First-principles data

SrBe3O4 in P-62c, (10-11) surface / the study of adsorption in HSE06 (starting from r²SCAN's structures) / HSE06 adsorption energy of NH3: -1.66 eV